Calculated properties

| formula | symmetry | method | result |
|---|---|---|---|
| Ca2GaBiP | P21/m | r2SCAN+rVV10 | bare plasma frequency ω_pl 2.17 eV; root mean square (RMS) electron velocity on the Fermi surface 3.50 ×10⁵ m/s; ρλ 39.4 ×10⁻¹⁶ Ω m²; lowest plasma frequency ω_p 1.50 eV; largest intraband plasma frequency 2.77 eV; product of bulk resistivity and mean free path (ρ_0λ) along the optimal axis 26.9 ×10⁻¹⁶ Ω m² |
| ScHf2Pt9 | P4/mmm | r²SCAN | bare plasma frequency ω_pl 3.27 eV; root mean square (RMS) electron velocity on the Fermi surface 4.55 ×10⁵ m/s; ρλ 24.8 ×10⁻¹⁶ Ω m²; lowest plasma frequency ω_p 3.12 eV; largest intraband plasma frequency 3.34 eV; product of bulk resistivity and mean free path (ρ_0λ) along the optimal axis 24.5 ×10⁻¹⁶ Ω m² |
| TaNi2Zn | P4/mmm | r²SCAN | bare plasma frequency ω_pl 5.46 eV; root mean square (RMS) electron velocity on the Fermi surface 5.23 ×10⁵ m/s; ρλ 9.03 ×10⁻¹⁶ Ω m²; lowest plasma frequency ω_p 4.73 eV; largest intraband plasma frequency 5.80 eV; product of bulk resistivity and mean free path (ρ_0λ) along the optimal axis 7.63 ×10⁻¹⁶ Ω m² |
| Mo-Co compound MoCo8 | I4/mmm | r²SCAN | bare plasma frequency ω_pl 4.33 eV; root mean square (RMS) electron velocity on the Fermi surface 2.90 ×10⁵ m/s; ρλ 8.32 ×10⁻¹⁶ Ω m²; lowest plasma frequency ω_p 3.85 eV; largest intraband plasma frequency 5.16 eV; product of bulk resistivity and mean free path (ρ_0λ) along the optimal axis 5.91 ×10⁻¹⁶ Ω m² |
| Bi2CeCu2O4S2 | I4/mmm | r²SCAN | bare plasma frequency ω_pl 0.88 eV; root mean square (RMS) electron velocity on the Fermi surface 0.96 ×10⁵ m/s; ρλ 72.0 ×10⁻¹⁶ Ω m²; lowest plasma frequency ω_p 0.23 eV; largest intraband plasma frequency 1.07 eV; product of bulk resistivity and mean free path (ρ_0λ) along the optimal axis 49.8 ×10⁻¹⁶ Ω m² |
| La-Ir-Zn compound LaIrZn11 | C2/m | r²SCAN | bare plasma frequency ω_pl 4.06 eV; root mean square (RMS) electron velocity on the Fermi surface 5.84 ×10⁵ m/s; ρλ 18.8 ×10⁻¹⁶ Ω m²; lowest plasma frequency ω_p 3.22 eV; largest intraband plasma frequency 4.58 eV; product of bulk resistivity and mean free path (ρ_0λ) along the optimal axis 15.8 ×10⁻¹⁶ Ω m² |
| Ba-La compound Ba7La | Fm-3m | r²SCAN | bare plasma frequency ω_pl 2.08 eV; root mean square (RMS) electron velocity on the Fermi surface 3.11 ×10⁵ m/s; ρλ 38.4 ×10⁻¹⁶ Ω m²; current spin polarisation P 42 % |
| Y-Sc-Ir compound YScIr | C2/m | r²SCAN | bare plasma frequency ω_pl 2.41 eV; root mean square (RMS) electron velocity on the Fermi surface 2.41 ×10⁵ m/s; ρλ 22.7 ×10⁻¹⁶ Ω m²; lowest plasma frequency ω_p 2.20 eV; largest intraband plasma frequency 2.67 eV; product of bulk resistivity and mean free path (ρ_0λ) along the optimal axis 19.4 ×10⁻¹⁶ Ω m² |
| Y-Pd-Sn compound Y2PdSn | P21/m | r²SCAN | bare plasma frequency ω_pl 1.77 eV; root mean square (RMS) electron velocity on the Fermi surface 3.59 ×10⁵ m/s; ρλ 63.0 ×10⁻¹⁶ Ω m²; lowest plasma frequency ω_p 0.99 eV; largest intraband plasma frequency 2.12 eV; product of bulk resistivity and mean free path (ρ_0λ) along the optimal axis 45.9 ×10⁻¹⁶ Ω m² |
| La-Sc-Mg compound La6ScMg | P4/mmm | r²SCAN | bare plasma frequency ω_pl 2.46 eV; root mean square (RMS) electron velocity on the Fermi surface 2.58 ×10⁵ m/s; ρλ 23.1 ×10⁻¹⁶ Ω m²; lowest plasma frequency ω_p 2.40 eV; largest intraband plasma frequency 2.58 eV; product of bulk resistivity and mean free path (ρ_0λ) along the optimal axis 21.8 ×10⁻¹⁶ Ω m² |
| Hf-Zr-Nb compound Hf6ZrNb | Amm2 | r²SCAN | bare plasma frequency ω_pl 2.81 eV; root mean square (RMS) electron velocity on the Fermi surface 2.81 ×10⁵ m/s; ρλ 19.6 ×10⁻¹⁶ Ω m²; lowest plasma frequency ω_p 2.41 eV; largest intraband plasma frequency 3.10 eV; product of bulk resistivity and mean free path (ρ_0λ) along the optimal axis 16.0 ×10⁻¹⁶ Ω m² |
| Ca3CuZn3 | C2/m | r²SCAN | bare plasma frequency ω_pl 3.55 eV; root mean square (RMS) electron velocity on the Fermi surface 4.11 ×10⁵ m/s; ρλ 17.7 ×10⁻¹⁶ Ω m²; lowest plasma frequency ω_p 2.39 eV; largest intraband plasma frequency 4.35 eV; product of bulk resistivity and mean free path (ρ_0λ) along the optimal axis 12.8 ×10⁻¹⁶ Ω m² |